With rMS-RPBEl, we obtain for Al3 C2 N1 Ti6 (P6322, #182) a unit cell volume of 330.4 Å³ and a number of atoms in the cell of 24.
With DFT (PBE), we obtain for C2 Ca3 Ni7 (P63/mmc, #194) a cell volume of 319.4 Å³, a number of atoms in the cell of 24 and a volume per atom of 13.31 Å³.